Formula  Space group  Functional  Volume of the unit cell [Å³]  Number of atoms in the cell  Volume per atom [Å³]
CuPt₉Mn₂  P4/mmm, #123  r²SCAN  177.2  12  14.77